[GW (G0W0 from r2SCAN)] monoclinic AgAlTeSe (Cc): calculated minimum vertical gap between the valence and conduction bands = 2.40 eV, QP renormalization factor Z_VBM = 0.78, CBM quasiparticle weight Z = 0.80, calculated band gap including spin-orbit coupling = 2.32 eV, calculated direct gap E_g,dir with spin-orbit coupling included = 2.32 eV
[r2SCAN+rVV10] monoclinic Rb2SrSn2S4 (C2/m): formation energy per atom = -1.27 eV per atom
[DFT-HSE06] rhombohedral ZnGa4As4S (01-120) (R3m), ZnGa4As4S-terminated, with ZnGa4As4S beneath, from the bulk band edges: surface electron affinity (EA) = 3.94 eV
[DFT-r2SCAN] orthorhombic La6PtZn5 (Cmmm): reflectivity (450 nm) = 62 %, reflectivity (550 nm) = 62 %, reflectivity (633 nm) = 59 %, reflectivity (650 nm) = 58 %
[DFT-r2SCAN] tetragonal Ir2ZnB2 (I4/mmm): phonon cutoff energy = 91 meV
[r2SCAN+rVV10] monoclinic BiCuVO6 (P2_1/m): density = 5.25 g/cm3, E_hull (compound itself excluded from the hull) = 229 meV/atom, E_coh per atom = 4.60 eV per atom, total density of states (TDOS) at E_F = 0.15 per eV per atom
[r2SCAN+rVV10 with HSE06 band edges] BaTe(100) (Fm-3m) with an Ag2BaGeS4(001) (I-42m) overlayer: VBO (Ag2BaGeS4 − BaTe) = 0.37 eV, CBO (Ag2BaGeS4 − BaTe) = -0.05 eV
[DFT-PBEsol] Tl2Se3 (C2/c), (010) surface, 12.6 Å film: surface energy σ = 0.22 J/m2
[PET-OMat-S (machine-learned potential)] monoclinic calcium pyrovanadate (C2/m): V/N = 15.4 Å3/atom
[DFT (LDA)] rhombohedral Mn3Cr3Ge2 (R32): density of states within about 0.2 eV of the Fermi energy = 1.071 states/eV per atom
[DFT-r2SCAN] Ag2CmO4 (C2/c): effective electron mass at 9° to the ab-plane normal = 1.1 m0, m_e* at 9° from a = 1.5 m0, m_e* along b = 1.7 m0
[DFT-r2SCAN] orthorhombic potassium pentazolate (Pnma): a-axis electron effective mass = 8.5 m0, m_e* along b = 13 m0, electron effective mass along the c axis = 16 m0